According to r²SCAN, HfIrAl [Pnma] has a volume of the unit cell (Z = 4) of 204.2 Å³. According to GGA-PBEsol, Mg2Sc2Cd3Zn [P-4m2] has a volume of the conventional unit cell of 156.6 Å³, a number of atoms in the cell of 8 and a volume per atom of 19.57 Å³. At the rev-vdW-DF2 level, K$_{2}$AgIn$_{3}$Se$_{6}$ [C2/c] shows a unit cell volume (96 atoms) of 2919 Å³ and a volume per atom of 30.41 Å³. At the r²SCAN+rVV10 level, Nb$_{6}$AlGa [Pm-3] shows a unit-cell volume of 137.3 Å³, a number of formula units Z of 1 and a volume per atom of 17.16 Å³. According to PET-OMat-S (machine-learned potential), Co$_{3}$Ag$_{2}$Cu [C2/m] has a unit cell volume of 161.8 Å³ and a number of formula units Z of 2. According to HSE, CsCu$_{2}$VS$_{4}$ [Ama2] has a unit cell volume of 802.0 Å³ and a number of formula units Z of 4. According to r²SCAN+rVV10, Cd2Sn2Bi3P [C2] has a conventional cell volume (16 atoms) of 541.0 Å³. At the mBEEF level, LaYIn$_{2}$S$_{6}$ [Pmn2$_{1}$] shows a unit cell volume (20 atoms) of 461.3 Å³.